First-principles data

Crystal & Space group & Functional & Result \\
\hline
Ta2Nb2MoC5 & R-3m & PET-MAD-S 1.6 (machine-learned potential) & unit cell volume (hexagonal axes) 331.5 Å³; number of formula units Z 3 \\
S3BrCl & Pc & r2SCAN+rVV10 & unit cell volume (10 atoms) 270.5 Å³; volume per atom 27.05 Å³ \\
FeNbSe3 & P-31c & r2SCAN+rVV10 & unit cell volume (Z = 4) 404.4 Å³ \\
Y3ScO6 & P3m1 & PBE & unit cell volume 131.9 Å³; number of atoms in the cell 10 \\
Bi4Fe8O19 & P2/m & r2SCAN+U & unit cell volume 397.1 Å³; number of formula units Z 1 \\
Mg2V5B12 & R-3m & r2SCAN & unit cell volume (hexagonal axes) 495.3 Å³; number of formula units Z 3; volume per atom 8.690 Å³ \\
Ag2GaBS4 & I-4 & r2SCAN & unit cell volume (Z = 2) 300.4 Å³ \\
LaZrZn6 & P-6m2 & r2SCAN+D3(BJ)-ATM & unit cell volume 144.5 Å³; number of atoms in the cell 8 \\
La3Cu28GeO48 & Cm & r2SCAN+U & unit cell volume 1554 Å³; number of atoms in the cell 160 \\
CoTa6C3S6 & C2/m & r2SCAN & unit cell volume 479.7 Å³; number of atoms in the cell 32 \\
ordered Sc0.75Al0.25N & Cmmm & r2SCAN & unit cell volume 170.4 Å³; number of atoms in the cell 16; volume per atom 10.65 Å³ \\
Zn3Al4Ga & R-3m & HSE06 & unit cell volume (hexagonal axes) 386.0 Å³; number of atoms in the cell 24; volume per atom 16.09 Å³ \\
ReZrSe4 & Cmmm & PBEsol & unit cell volume (12 atoms) 278.0 Å³; volume per atom 23.16 Å³ \\
BaSrLaTaO6 & Cm & HSE06 & unit cell volume (Z = 2) 312.1 Å³; volume per atom 15.61 Å³ \\
RbYZnTe3 & Cmcm & HSE06 & unit cell volume (24 atoms) 850.1 Å³; volume per atom 35.42 Å³ \\
SbAs & R3m & rVV10 & unit cell volume (hexagonal axes) 168.1 Å³; number of atoms in the cell 6 \\